First-principles data

1. cesium auride oxide [Pm-3m, #221]: r²SCAN+rVV10 ρ 5.45 g/cm3, E_compound − E_competing phases 90 meV/atom, cohesive energy 2.58 eV per atom
2. HfZrCAs [P4/mmm, #123]: PBEsol ρ 9.182 g/cm3, mean NN distance 2.525 angstrom, a-axis length 3.573 angstrom, c lattice constant 5.051 angstrom, mean As-site bond distance (CN = 6) 2.526 angstrom
3. Cm3NCl6 [P-1, #2]: r²SCAN+rVV10 ρ 6.37 g/cm3, E_compound − E_competing phases 41 meV/atom, cohesive energy 4.95 eV per atom
4. rhombohedral strontium uranate: r²SCAN+rVV10 ρ 7.94 g/cm3, cohesive energy 6.72 eV per atom
5. Co2BeSi [P4/mmm, #123]: r2SCAN net magnetization 0.00 Bohr magnetons per atom
6. RbGaS2 [C2/c, #15]: PBE ρ 2.97 g/cm3, E_compound − E_competing phases 24 meV/atom, cohesive energy 3.42 eV per atom
7. Li2HfN2 [P-3m1]: HSE06 volume per atom 9.9 A^3/atom
8. CrAsTe [Pmn21, #31]: PBE ρ 6.35 g/cm3, cohesive energy 3.29 eV per atom, Fermi-level density of states 0.15 per eV per atom
9. CuAlTe2 [I-42d]: r2SCAN volume per atom 27.4 A^3/atom
10. CsAgNpS3 [Cmcm, #63]: r2SCAN bulk modulus 33 GPa
11. CuMnO3 [P-1]: PBE E_f -1.21 eV per atom
12. MnSe2O5 [Pbcn, #60]: r²SCAN+U largest altermagnetic band splitting 0.28 eV, mean altermagnetic spin-splitting energy ⟨ΔE⟩ 0.051 eV, stabilization energy of the best altermagnetic state over the best non-altermagnetic state 0.5 meV per magnetic atom
13. Rh3BiH [Pm-3m, #221]: r2SCAN ρ 13.05 g/cm3, E_compound − E_competing phases -2 meV/atom, cohesive energy 4.27 eV per atom, Fermi-level density of states 0.61 per eV per atom
14. ZnGa4O4(PO4)2 [I-4, #82]: r2SCAN theoretical E_g 3.68 eV
15. 2H-silicon, pressurized to 4 GPa: rSCAN theoretical minimum direct band gap 1.323 eV; vs lab value: Si (diamond, Fd-3m) at ambient pressure: smallest direct gap 3.4 eV (approximate)
16. Ga3Si2HSe3 [P-3m1]: r²SCAN+rVV10 E_compound − E_competing phases 17 meV/atom